Computed values

crystal	space group	functional	second-order elastic constant C44 [GPa]	Poisson's ratio νH in the Hill approximation
NbIrCuAl	F-43m	optB88-vdW	75.06	0.433